First-principles data

Compound  Symmetry  Method  Conventional cell volume (Z = 8) [Å³]
Sr$_4$GeAs$_4$  P$\bar{4}$3n, #218  DFT (r2SCAN)  2119